First-principles data

Tb₁₁Ni₄In₉ (space group Cmmm, orthorhombic)
functional: r2SCAN meta-GGA
conventional cell volume (Z = 2): 1134 Å³

Ti₄N₃ (space group I4₁32, cubic)
functional: r2SCAN meta-GGA
conventional cell volume (Z = 8): 603.7 Å³

Ba₂CuHg (space group Fm3̄m, cubic)
functional: r2SCAN meta-GGA
conventional cell volume: 536.5 Å³
number of formula units Z: 4

Fe₂CoNi (space group Imm2, orthorhombic)
functional: DFT (PBE)
conventional cell volume (Z = 2): 90.52 Å³
volume per atom: 11.32 Å³

Zr₂GeSiO₈ (space group I4̄, tetragonal)
functional: rigid-ion Morse (force field)
conventional cell volume: 245.9 Å³
number of formula units Z: 2
volume per atom: 10.25 Å³

Cd₂TaN₃ (space group C2/m, monoclinic)
functional: r2SCAN meta-GGA
conventional cell volume (Z = 4): 301.9 Å³
volume per atom: 12.58 Å³

Be₂Zn₃S₃Te₂ (space group R3m, rhombohedral)
functional: HSE06 hybrid DFT
conventional cell volume (hexagonal axes): 631.9 Å³
number of formula units Z: 3

NbVRu₃Ge₂ (space group R3m, rhombohedral)
functional: r2SCAN meta-GGA
conventional cell volume (hexagonal axes): 317.5 Å³
number of formula units Z: 3
volume per atom: 15.12 Å³

CuInSbSe₄ (space group Imma, orthorhombic)
functional: SevenNet-0 (machine-learned potential)
conventional cell volume (28 atoms): 714.2 Å³

Bi₅SbAs₃Se₃ (space group Cm, monoclinic)
functional: DFT (PBEsol)
conventional cell volume: 634.6 Å³
number of atoms in the cell: 24
volume per atom: 26.44 Å³

Ni7In2Si8O26 (space group P1)
functional: r2SCAN meta-GGA
conventional cell volume (43 atoms): 438.2 Å³

K2FeO2F4 (space group C2/m)
functional: DFT (PBEsol)
remark: doubtful: two programs disagree under PBEsol
conventional cell volume: 241.3 Å³
number of formula units Z: 2
volume per atom: 13.40 Å³